Hg4Sn23 (space group I-43m), (321) surface / r²SCAN+rVV10 (remark: perhaps lowered by a distortion) / E_surf: 0.7 J m-2